Calculated properties

| crystal | space group | system | functional | result |
|---|---|---|---|---|
| Mo1 Ru2 | P63/mmc | - | DFT (r2SCAN) | colour parameter L* 87; a* coordinate in CIELAB color space 0.00; CIELAB b* (+ yellow, − blue) 2; chroma in the CIE L*a*b* colour space 2 |
| fergusonite YTaO4 | C2/c | substitutional carbon impurity at the oxygen site (3-fold site), with 12.5% carbon | hybrid DFT (HSE06) | a-axis length 7.223 Å; lattice parameter b 11.18 Å; c lattice constant 5.118 Å; mean dopant–nearest-neighbour distance 2.115 Å; change in cell volume per atom 3.244 % |